Q: What does r²SCAN with HSE06 band edges give for S on Al's site in AgAlSeS [Cc]?
A: The number of unpaired electrons (q = +1) is 0.00, the number of unpaired electrons (q = 0) is 1, the number of unpaired electrons (q = -1) is 0.00, the number of unpaired electrons (q = -2) is 1 and the number of unpaired electrons (q = -3) is 0.00.

Q: What does r²SCAN with HSE06 band edges give for a phosphorus vacancy in monoclinic Ca₃P₁₄Si₈ [P2₁/c, monoclinic] (Wyckoff position 4e at (0.16, 0.55, 0.87)) (remark: further charges may be stable)?
A: The number of unpaired electrons (q = +1) is 0.00, the number of unpaired electrons (q = 0) is 1 and the number of unpaired electrons (q = -1) is 0.00.

Task: estimate the r²SCAN with HSE06 band edges result for tin substituting for indium in monoclinic double perovskite InNbO₆Sr₂.
Answer: number of unpaired electrons (q = +1) 0.00, number of unpaired electrons (q = 0) 1 and number of unpaired electrons (q = -1) 0.00

Q: What does r²SCAN with HSE06 band edges give for an oxygen vacancy in rhombohedral B₂CaO₆Si [R3̄, rhombohedral]?
A: The number of unpaired electrons (q = +2) is 0.00, the number of unpaired electrons (q = 0) is 0.00, the number of unpaired electrons (q = -1) is 1 and the number of unpaired electrons (q = -2) is 0.00.

Task: estimate the r²SCAN with HSE06 band edges result for an oxygen vacancy in benitoite-type BaO₉Si₄ (at fractional coordinates (0.11, 0.44, 0.11), position 12l) (remark: further charges may be stable).
Answer: number of unpaired electrons (q = +2) 0.00, number of unpaired electrons (q = +1) 1 and number of unpaired electrons (q = 0) 0.00

Q: What does r²SCAN with HSE06 band edges give for beryllium substituting for aluminum in monoclinic Al₁₄Mg₃O₂₄ [Cm, monoclinic] (2a site at (0.67, 0, 0.67)) (remark: further charges may be stable)?
A: The number of unpaired electrons (q = 0) is 1 and the number of unpaired electrons (q = -1) is 0.00.

Q: What does r²SCAN with HSE06 band edges give for zirconium substituting for yttrium in monoclinic Y₄Al₂O₉ [P2₁/c, monoclinic] (Wyckoff position 4e at (0.28, 0.09, 0.81))?
A: The number of unpaired electrons (q = +1) is 0.00, the number of unpaired electrons (q = 0) is 1 and the number of unpaired electrons (q = -1) is 0.00.

Task: estimate the r²SCAN with HSE06 band edges result for a native barium interstitial in orthorhombic BaHfF₆ (barium hexafluorohafnate) [Cmme, orthorhombic] (remark: further charges may be stable).
Answer: number of unpaired electrons (q = +2) 0.00, number of unpaired electrons (q = +1) 1 and number of unpaired electrons (q = 0) 0.00